C2H7GdO8S (P-1, No. 2) by r2SCAN+rVV10 => unit cell volume (Z = 2) 343.9 Å³
V8Sn (I4/mmm, No. 139) by PET-OMAD-S (machine-learned potential) => unit cell volume 249.9 Å³, number of atoms in the cell 18
In2Cu3SnSb3 (Cm, No. 8) by PET-MAD-S 1.6 (machine-learned potential) => unit cell volume 401.8 Å³, number of formula units Z 2
Pr3GaC (Pm-3m, No. 221) by r2SCAN meta-GGA => unit cell volume 127.5 Å³, number of formula units Z 1
ZrPt8 (I4/mmm, No. 139) by SevenNet-0 (machine-learned potential) => unit cell volume (Z = 2) 290.8 Å³, volume per atom 16.15 Å³
21R-SiC (R3m, No. 160) by GFN1-xTB (tight binding) => unit cell volume (hexagonal axes) 473.9 Å³, number of atoms in the cell 42, volume per atom 11.28 Å³
Cs2TiBr6 (Fm-3m) by r2SCAN+rVV10 => unit cell volume 1197 Å³, number of formula units Z 4
AlGa3P2As2 (Cm, No. 8) by r2SCAN meta-GGA => unit cell volume 344.1 Å³, number of formula units Z 2
LaBi2O4F (P4/mmm, No. 123) by r2SCAN meta-GGA => unit cell volume (Z = 1) 133.0 Å³, volume per atom 16.62 Å³
zincblende GaAs (F-43m, No. 216) by GGA-PBEsol => unit cell volume (8 atoms) 181.5 Å³, volume per atom 22.68 Å³
Cs4GaAlBi4 (Pnma, No. 62) by r2SCAN meta-GGA => unit cell volume 1847 Å³, number of formula units Z 4
RhPd3B2 (C2/m, No. 12) by r2SCAN meta-GGA => unit cell volume (24 atoms) 299.5 Å³
Lu2Rh3Ge (P6_3/mmc, No. 194) by r2SCAN meta-GGA => unit cell volume (Z = 2) 204.1 Å³
AlFeB2O6 (R-3) by HSE06 hybrid DFT (remark: not the ground state) => unit cell volume (hexagonal axes) 252.9 Å³, number of atoms in the cell 30
NbAl3 (P4/mmm, No. 123) by PET-OMat-S (machine-learned potential) => unit cell volume 67.42 Å³, number of atoms in the cell 4
Rb2BaU2O7 (I4/mmm, No. 139) by r2SCAN+U => unit cell volume 439.0 Å³, number of formula units Z 2
In2MoO6 (P6_3/mcm, No. 193) by r2SCAN meta-GGA => unit cell volume 214.2 Å³, number of formula units Z 2
Ta2NiBe3 (P63/mmc) by r2SCAN meta-GGA => unit cell volume (Z = 2) 140.3 Å³
Li2In2SiS6 (Cc) by r2SCAN+rVV10 => unit cell volume 958.8 Å³, number of atoms in the cell 44, volume per atom 21.79 Å³
BaFe2ZrO6 (P4/mmm, No. 123) by MS2 (remark: doubtful) => unit cell volume (Z = 1) 106.3 Å³
CaPtSn (Pnma, No. 62) by r2SCAN meta-GGA => unit cell volume (12 atoms) 268.3 Å³, volume per atom 22.36 Å³
RbPd2Cl8 (C2/m, No. 12) by r2SCAN+rVV10 => unit cell volume 524.0 Å³, number of formula units Z 2, volume per atom 23.82 Å³
Hf2SiPTe2 (P-4m2, No. 115) by optB88-vdW => unit cell volume (Z = 1) 138.0 Å³, volume per atom 23.00 Å³
PtRhCu10 (C2/m) by GGA-PBEsol => unit cell volume 285.2 Å³, number of formula units Z 2
PaCu2Si2 (I4/mmm, No. 139) by r2SCAN meta-GGA => unit cell volume (10 atoms) 155.9 Å³
NbFe2Pt (P4/mmm, No. 123) by PET-OMat-S (machine-learned potential) => unit cell volume (Z = 1) 55.83 Å³, volume per atom 13.96 Å³
AsSb (C2/m) by SevenNet-0 (machine-learned potential) => unit cell volume 218.0 Å³, number of atoms in the cell 8
CuNi2CrO6 (P2_1/m, No. 11) by r2SCAN+U => unit cell volume 841.6 Å³, number of atoms in the cell 80, volume per atom 10.52 Å³
FePt3Zn2 (P4/mmm) by SOGGA => unit cell volume (6 atoms) 82.64 Å³
Rb3K4O2I3 (Immm, No. 71) by r2SCAN+rVV10 => unit cell volume (24 atoms) 815.8 Å³
Pb3Zn3S2Se4 (P-3m1, No. 164) by SevenNet-l3i5 (machine-learned potential) => unit cell volume 281.8 Å³, number of formula units Z 1
cubic elpasolite K2NaCrF6 by GGA-PBE => unit cell volume 594.4 Å³, number of atoms in the cell 40